DFT results

According to r2SCAN meta-GGA, Ga3Nb2Ge in C2/m has a C_abs/V of a small sphere in water (400–700 nm) of 10 μm²/μm³ and a C_abs/V of a small sphere in water (700–1350 nm) of 4.1 μm²/μm³.
At the r2SCAN meta-GGA level, Zr4As3P in R-3m shows a C_abs/V of a small sphere in water (400–700 nm) of 17 μm²/μm³ and a C_abs/V of a small sphere in water (700–1350 nm) of 8.4 μm²/μm³.
According to r2SCAN meta-GGA, Y6Pt2In in Immm has a C_abs/V of a small sphere in water (400–700 nm) of 22 μm²/μm³ and a C_abs/V of a small sphere in water (700–1350 nm) of 5.3 μm²/μm³.
At the r2SCAN meta-GGA level, Ga5Au3Sr in Cmcm shows a C_abs/V of a small sphere in water (400–700 nm) of 12 μm²/μm³ and a C_abs/V of a small sphere in water (700–1350 nm) of 3.5 μm²/μm³.
At the r2SCAN meta-GGA level, Rh2Bi3 in R-3c shows a C_abs/V of a small sphere in water (400–700 nm) of 13 μm²/μm³ and a C_abs/V of a small sphere in water (700–1350 nm) of 4.4 μm²/μm³.
According to r2SCAN+rVV10, BaAg2GeTe4 in I222 has a C_abs/V of a small sphere in water (400–700 nm) of 8.0 μm²/μm³ and a C_abs/V of a small sphere in water (700–1350 nm) of 0.95 μm²/μm³.
At the r2SCAN meta-GGA level, Ru6Ta5Ti in Immm shows a C_abs/V of a small sphere in water (400–700 nm) of 8.0 μm²/μm³ and a C_abs/V of a small sphere in water (700–1350 nm) of 3.9 μm²/μm³.
According to r2SCAN meta-GGA, La4Ru2Ag5 in P2/m has a C_abs/V of a small sphere in water (400–700 nm) of 18 μm²/μm³ and a C_abs/V of a small sphere in water (700–1350 nm) of 5.2 μm²/μm³.
At the r2SCAN meta-GGA level, ZnYLa2O in P4/mmm shows a C_abs/V of a small sphere in water (400–700 nm) of 23 μm²/μm³ and a C_abs/V of a small sphere in water (700–1350 nm) of 5.6 μm²/μm³.
At the r2SCAN meta-GGA level, ZnCuCaGe2 in I-4m2 shows a C_abs/V of a small sphere in water (400–700 nm) of 11 μm²/μm³ and a C_abs/V of a small sphere in water (700–1350 nm) of 9.0 μm²/μm³.
At the r2SCAN meta-GGA level, InTa2B in P6_3/mmc shows a C_abs/V of a small sphere in water (400–700 nm) of 11 μm²/μm³ and a C_abs/V of a small sphere in water (700–1350 nm) of 5.1 μm²/μm³.
According to r2SCAN meta-GGA, Rh4Zn2SnGe in P4/mmm has a C_abs/V of a small sphere in water (400–700 nm) of 17 μm²/μm³ and a C_abs/V of a small sphere in water (700–1350 nm) of 6.5 μm²/μm³.
At the r2SCAN+rVV10 level, Rh2BiTe3 in P-3m1 shows a C_abs/V of a small sphere in water (400–700 nm) of 15 μm²/μm³ and a C_abs/V of a small sphere in water (700–1350 nm) of 5.4 μm²/μm³.
According to r2SCAN meta-GGA, CmSiO4 in I41/amd has a C_abs/V of a small sphere in water (400–700 nm) of 12 μm²/μm³ and a C_abs/V of a small sphere in water (700–1350 nm) of 20 μm²/μm³.
According to r2SCAN meta-GGA, LaPtAl4Ge2 in R-3m has a C_abs/V of a small sphere in water (400–700 nm) of 14 μm²/μm³ and a C_abs/V of a small sphere in water (700–1350 nm) of 4.7 μm²/μm³.
At the r2SCAN meta-GGA level, Ca3Pd2Zn2As4 in P-3m1 shows a C_abs/V of a small sphere in water (400–700 nm) of 11 μm²/μm³ and a C_abs/V of a small sphere in water (700–1350 nm) of 10 μm²/μm³.